DFT results

Compound; Space group; Case; Theory; Remark; Maximum zone-center phonon frequency (no LO-TO splitting) [cm⁻¹]
sodium beryllium fluoride (Na2BeF4); Ama2, #40; -; r2SCAN; without LO-TO splitting; 884
Hf2N2Se; P-3m1, #164; -; r2SCAN; without LO-TO splitting; 599
BaMg2AgAu intermetallic; I4mm, #107; -; PET-OMat-S (machine-learned potential); without LO-TO splitting; 218
sodium platinum sulfide (Na2PtS2); Immm, #71; -; HSE06; without LO-TO splitting; 359
Ge3O4; P42/mbc; -; r2SCAN; without LO-TO splitting; 704
CdTl4Sb4Se; R3m, #160; -; r2SCAN; without LO-TO splitting; 160
LiLuNiSn intermetallic; F-43m, #216; -; SG4; without LO-TO splitting; 389
TaPd2 intermetallic; Cmcm, #63; +0.8% biaxial strain in the (001) plane; r2SCAN; "doubtful; without LO-TO splitting"; 214
ZrGaCd2; I4/mmm; on the lattice of ZrGaTl2; r2SCAN; without LO-TO splitting; 161
scandium gallium oxide (Sc3GaO); Pm-3m, #221; on the lattice of Sc3AlO; PET-OMAD-S (machine-learned potential); without LO-TO splitting; 520
SrSb2F12; P-1, #2; -; r2SCAN+rVV10; without LO-TO splitting; 714
ordered Sn0.5Ge0.5; P3m1, #156; -; GFN1-xTB (tight binding); without LO-TO splitting; 240
barium silver chloride (BaAgCl6); C2/m, #12; -; PET-MAD-S 1.6 (machine-learned potential); without LO-TO splitting; 268
titanium tin sulfide (Ti2Sn3S10); P-3m1, #164; on the lattice of Hf2Sn3S10; MACE-MPA-0+D3(BJ) (machine-learned potential); without LO-TO splitting; 346
Ta4W5; P-3m1; -; PBEsol; without LO-TO splitting; 200
Pd2Au2Bi intermetallic; P4/mbm, #127; -; PBEsol; without LO-TO splitting; 193